First-principles data

Task: estimate the HSE06 with spin–orbit coupling result for electrons in CaCrO4 [I41/amd].
Answer: Seebeck coefficient at 600 K and a carrier concentration of 1e+18 cm⁻³ -622 uV/K, Seebeck coefficient at 600 K and a carrier concentration of 1e+19 cm⁻³ -424 uV/K, Seebeck coefficient at 600 K and a carrier concentration of 1e+20 cm⁻³ -232 uV/K and Seebeck coefficient at 600 K and a carrier concentration of 1e+21 cm⁻³ -82 uV/K

Q: What does r2SCAN give for hexagonal ScOs₂ [P6₃/mmc, hexagonal]?
A: The real part of the dielectric function at 633 nm is -2.5 and the optical dielectric constant (imaginary part, 633 nm) is 35.